Simulation summary

Fr3Ce(PO4)2 (P-3m1)
functional: r²SCAN+U
net magnetization: 0.07 μ_B/atom

PdAg2S (Cmcm)
functional: r²SCAN+rVV10
net magnetization: 0.00 μ_B/atom

RbCoS2O8 (P-1)
functional: r²SCAN+U
net magnetization: 0.00 μ_B/atom

Cd2OS (I-42d)
functional: r²SCAN+U
net magnetization: 0.00 μ_B/atom